First-principles data

According to r2SCAN+rVV10, melt-quenched amorphous SiNH (atomic ratio Si:N:H = 79:11:10, ρ = 2.283 g/cm³) (remark: a learned potential made the glass) has a vibrational entropy at 300 K of 2.10 k_B per atom and a zero-point energy of 81.9 meV/atom.